Computed values

monoclinic Ba2Ca2Cu2Ga2O6SeS in P21/m; HSE06+D3; volume of the conventional unit cell (Z = 2): 474.6 Å³; volume per atom: 14.83 Å³
monoclinic In3AlSbAs3 in Pm; MACE-MPA-0 (machine-learned potential); volume of the conventional unit cell: 235.6 Å³; number of atoms in the cell: 8; volume per atom: 29.45 Å³
tetragonal TiWO4 in I-4m2; rev-vdW-DF2; volume of the conventional unit cell (12 atoms): 132.0 Å³
cubic lanthanum oxide; r2SCAN+U; volume of the conventional unit cell (Z = 16): 1474 Å³; volume per atom: 18.42 Å³
A15 V3Si in Pm-3n; r2SCAN; volume of the conventional unit cell (Z = 2): 102.4 Å³
triclinic K2Au2SnS4 in P-1; r2SCAN0; volume of the conventional unit cell (18 atoms): 496.1 Å³; volume per atom: 27.56 Å³
ScAg3Zn8 in P3m1; HSE03; volume of the conventional unit cell (12 atoms): 193.3 Å³
orthorhombic Co2Pt8Be7Ga3 in Pmmm; r2SCAN; volume of the conventional unit cell: 238.0 Å³; number of atoms in the cell: 20
monoclinic calcium gallate (CaGa2O4) in P21; r2SCAN; volume of the conventional unit cell: 377.3 Å³; number of formula units Z: 4
orthorhombic BaTiMnAs2O in Pmmm; HSE06 (remark: doubtful); volume of the conventional unit cell (Z = 1): 119.3 Å³
orthorhombic Al3InO4Cl4 in Fmm2; rVV10; volume of the conventional unit cell (48 atoms): 785.4 Å³; volume per atom: 16.36 Å³
BaSrCo4C4 in I422; r2SCAN+rVV10; volume of the conventional unit cell (20 atoms): 328.1 Å³
tetragonal Ba2ZrS4 in I4/mmm; vdW-DF-cx; volume of the conventional unit cell (14 atoms): 380.8 Å³
monoclinic FeNb2S6 in Cm; r2SCAN+rVV10; volume of the conventional unit cell: 330.0 Å³; number of atoms in the cell: 18; volume per atom: 18.34 Å³
hexagonal NbMoAlC in P-6m2; PBE; volume of the conventional unit cell (8 atoms): 112.6 Å³
monoclinic AgMg8Cd7Te16 in Pm; r2SCAN; volume of the conventional unit cell (Z = 1): 1098 Å³; volume per atom: 34.31 Å³
trigonal BaCa2ZnSnSiO8 in P3; rigid-ion Morse (force field); volume of the conventional unit cell (Z = 1): 191.1 Å³; volume per atom: 13.65 Å³
B2 CuTi in Pm-3m; SevenNet-l3i5 (machine-learned potential); volume of the conventional unit cell: 29.20 Å³; number of formula units Z: 1
tetragonal Ti2MnFeCo4 in P4/mmm; r2SCAN; volume of the conventional unit cell (Z = 1): 99.68 Å³; volume per atom: 12.46 Å³
trigonal W2HfMoS8 in P3m1; r2SCAN+rVV10; volume of the conventional unit cell (Z = 1): 227.9 Å³
B2 CoAl in Pm-3m; EAM (force field); volume of the conventional unit cell: 26.15 Å³; number of formula units Z: 1
rhombohedral Li2CuFeRh4O9 in R3m; r2SCAN+U; volume of the conventional unit cell (hexagonal axes): 531.4 Å³; number of formula units Z: 3
tetragonal Sr4Sc13Hf6In5C8O4 in I4/mmm; r2SCAN; volume of the conventional unit cell (Z = 2): 1483 Å³; volume per atom: 18.54 Å³
wolframite-type ScTaO4 in P2/c; r2SCAN+SOC; volume of the conventional unit cell (Z = 2): 139.7 Å³
In3AlN4 in P3m1; PBEsol; volume of the conventional unit cell: 113.7 Å³; number of formula units Z: 1
hexagonal Na2MgSi in P63/mmc; r2SCAN; volume of the conventional unit cell: 186.8 Å³; number of atoms in the cell: 8
LiBaBi in P63/mmc; PET-OMat-S (machine-learned potential); volume of the conventional unit cell: 204.7 Å³; number of atoms in the cell: 6
tetragonal Sr6CTeCl6 in P4/mmm; r2SCAN; volume of the conventional unit cell: 441.5 Å³; number of atoms in the cell: 14; volume per atom: 31.54 Å³
tetragonal CaAuZn2Si in I4mm; r2SCAN+SOC; volume of the conventional unit cell: 185.9 Å³; number of formula units Z: 2
cubic LiPt2Sn in Fm-3m; r2SCAN+rVV10; volume of the conventional unit cell: 247.5 Å³; number of atoms in the cell: 16; volume per atom: 15.47 Å³
GdNbSe4 in C2/c; PBEsol; volume of the conventional unit cell: 579.3 Å³; number of atoms in the cell: 24
monoclinic Fe3O4(OH)·2H2O in Cc; r2SCAN+U+rVV10; volume of the conventional unit cell (60 atoms): 473.4 Å³; volume per atom: 7.890 Å³